First-principles data

Ti4CO (I41md) was studied in anisotropic Eliashberg theory in r2SCAN, where its superconducting temperature by anisotropic Eliashberg theory in r2SCAN, with any correction for spin-orbit coupling equals 0.0 K. Within anisotropic Eliashberg theory in r2SCAN, Sc3Ni3Zn (No. 63) is found to have a superconducting temperature by anisotropic Eliashberg theory in r2SCAN, with any correction for spin-orbit coupling of 0.0 K.